Calculated properties

DFT (LDA) predicts that W2NiAl3 in #166 (uniaxial strain ∥ [0001]: -4.5%, transverse dimensions constant) has a theoretical band gap E_g of 0.00 eV.

DFT-HSE06 gives the (010) surface of Sc3RhGaAl2Sn2 in Amm2 (6.0 Å film) a theoretical band gap E_g of 0.00 eV.